DFT results

crystal, space group, method, result
Y2ScMgO, P4/mmm, r²SCAN, energy above hull 35 meV/atom; cohesive energy 4.66 eV/atom; states at Fermi level 0.76 per eV per atom; unenhanced Sommerfeld coefficient 8.95 mJ/(mol K²); density 4.15 g/cm³
Ca2GaTcO6, P21/c, r²SCAN, energy above hull 18 meV/atom; cohesive energy 5.49 eV/atom; states at Fermi level 0.20 per eV per atom; unenhanced Sommerfeld coefficient 4.8 mJ/(mol K²); density 5.11 g/cm³
Sn4PtRh3Ba2, "P-4m2, No. 115", r²SCAN, energy above hull 48 meV/atom; cohesive energy 4.58 eV/atom; states at Fermi level 0.70 per eV per atom; unenhanced Sommerfeld coefficient 16.5 mJ/(mol K²); density 8.80 g/cm³; formation energy with spin-orbit coupling -0.662 eV/atom
SnGa9Mg2, "P4/mmm, No. 123", r²SCAN, energy above hull 126 meV/atom; cohesive energy 2.64 eV/atom; states at Fermi level 0.35 per eV per atom; unenhanced Sommerfeld coefficient 9.8 mJ/(mol K²); density 5.87 g/cm³; formation energy with spin-orbit coupling 0.048 eV/atom
Fe3Ir, Immm, r²SCAN, energy above hull 7 meV/atom; cohesive energy 5.44 eV/atom; states at Fermi level 0.38 per eV per atom; unenhanced Sommerfeld coefficient 3.60 mJ/(mol K²); density 11.76 g/cm³; formation energy with spin-orbit coupling -0.158 eV/atom
Mo3Ir, Pm-3n, r²SCAN, energy above hull 75 meV/atom; cohesive energy 6.10 eV/atom; states at Fermi level 1.10 per eV per atom; unenhanced Sommerfeld coefficient 10.36 mJ/(mol K²); density 13.01 g/cm³; formation energy with spin-orbit coupling -0.106 eV/atom
Au2Cu5Pt, "I4/mmm, No. 139", r²SCAN, energy above hull 18 meV/atom; cohesive energy 4.09 eV/atom; states at Fermi level 0.27 per eV per atom; unenhanced Sommerfeld coefficient 5.12 mJ/(mol K²); density 13.89 g/cm³; formation energy with spin-orbit coupling -0.091 eV/atom
Ni6MnSb, "P-6m2, No. 187", r²SCAN, energy above hull 58 meV/atom; cohesive energy 4.32 eV/atom; states at Fermi level 0.84 per eV per atom; unenhanced Sommerfeld coefficient 15.92 mJ/(mol K²); density 9.18 g/cm³; formation energy with spin-orbit coupling -0.105 eV/atom
SrPdAlGe2, I-4m2, r²SCAN, energy above hull 89 meV/atom; cohesive energy 4.07 eV/atom; states at Fermi level 0.23 per eV per atom; unenhanced Sommerfeld coefficient 2.70 mJ/(mol K²); density 6.12 g/cm³
Bi3In2Ca2, "C2/m, No. 12", r2SCAN+rVV10, energy above hull 84 meV/atom; cohesive energy 2.98 eV/atom; states at Fermi level 0.22 per eV per atom; unenhanced Sommerfeld coefficient 3.64 mJ/(mol K²); density 6.76 g/cm³; formation energy with spin-orbit coupling -0.492 eV/atom
PtRhFeW, "I-4m2, No. 119", r²SCAN, energy above hull 34 meV/atom; cohesive energy 6.17 eV/atom; states at Fermi level 0.41 per eV per atom; unenhanced Sommerfeld coefficient 3.88 mJ/(mol K²); density 15.83 g/cm³; formation energy with spin-orbit coupling -0.229 eV/atom
Ta3MoS8, Cm, r2SCAN+rVV10, energy above hull 7 meV/atom; cohesive energy 5.79 eV/atom; states at Fermi level 0.23 per eV per atom; unenhanced Sommerfeld coefficient 6.5 mJ/(mol K²); density 6.47 g/cm³; formation energy with spin-orbit coupling -1.145 eV/atom
Ga2HfSc2, "P4/mbm, No. 127", r²SCAN, energy above hull 100 meV/atom; cohesive energy 4.53 eV/atom; states at Fermi level 0.85 per eV per atom; unenhanced Sommerfeld coefficient 10.00 mJ/(mol K²); density 6.81 g/cm³; formation energy with spin-orbit coupling -0.507 eV/atom
PtRhRuMo, "Pmmm, No. 47", r²SCAN, energy above hull 77 meV/atom; cohesive energy 5.94 eV/atom; states at Fermi level 0.90 per eV per atom; unenhanced Sommerfeld coefficient 8.52 mJ/(mol K²); density 14.31 g/cm³; formation energy with spin-orbit coupling -0.182 eV/atom
Pu6PaO12, "R-3, No. 148", r2SCAN+U, energy above hull 1 meV/atom; states at Fermi level 0.63 per eV per atom; unenhanced Sommerfeld coefficient 28.3 mJ/(mol K²); density 10.66 g/cm³; states at Fermi level with spin-orbit coupling 0.76 per eV per atom
CdMgLiF6, "P4_2nm, No. 102", r²SCAN, energy above hull 90 meV/atom; cohesive energy 3.80 eV/atom; states at Fermi level 0.62 per eV per atom; unenhanced Sommerfeld coefficient 13.23 mJ/(mol K²); density 4.01 g/cm³
CrMo, "Imma, No. 74", r²SCAN, energy above hull 161 meV/atom; cohesive energy 4.40 eV/atom; states at Fermi level 0.32 per eV per atom; unenhanced Sommerfeld coefficient 1.50 mJ/(mol K²); density 8.72 g/cm³
Ag3Ba5, "I4/mcm, No. 140", r²SCAN, energy above hull 18 meV/atom; cohesive energy 2.53 eV/atom; states at Fermi level 0.76 per eV per atom; unenhanced Sommerfeld coefficient 14.32 mJ/(mol K²); density 5.07 g/cm³
AlPd3Mg2, "Cmmm, No. 65", r²SCAN, energy above hull 0.0 meV/atom; cohesive energy 4.02 eV/atom; states at Fermi level 0.38 per eV per atom; unenhanced Sommerfeld coefficient 5.28 mJ/(mol K²); density 7.19 g/cm³
Cr2YLaC3, "Cm, No. 8", r²SCAN, energy above hull 43 meV/atom; cohesive energy 5.66 eV/atom; states at Fermi level 0.48 per eV per atom; unenhanced Sommerfeld coefficient 7.98 mJ/(mol K²); density 6.05 g/cm³
Ag2MgSc3, "P4/mmm, No. 123", r²SCAN, energy above hull 10 meV/atom; cohesive energy 3.44 eV/atom; states at Fermi level 0.80 per eV per atom; unenhanced Sommerfeld coefficient 11.34 mJ/(mol K²); density 4.92 g/cm³
AgCaSrGe, "F-43m, No. 216", r²SCAN, energy above hull 102 meV/atom; cohesive energy 3.12 eV/atom; states at Fermi level 0.54 per eV per atom; unenhanced Sommerfeld coefficient 5.12 mJ/(mol K²); density 4.87 g/cm³
YIr2Al3, P6/mmm, r²SCAN, energy above hull 87 meV/atom; cohesive energy 5.76 eV/atom; states at Fermi level 0.39 per eV per atom; unenhanced Sommerfeld coefficient 5.58 mJ/(mol K²); density 8.99 g/cm³; formation energy with spin-orbit coupling -0.893 eV/atom
Ga3Au4La2Sb, "P-4m2, No. 115", r²SCAN, energy above hull 59 meV/atom; cohesive energy 3.98 eV/atom; states at Fermi level 0.43 per eV per atom; unenhanced Sommerfeld coefficient 10.1 mJ/(mol K²); density 10.58 g/cm³; formation energy with spin-orbit coupling -0.735 eV/atom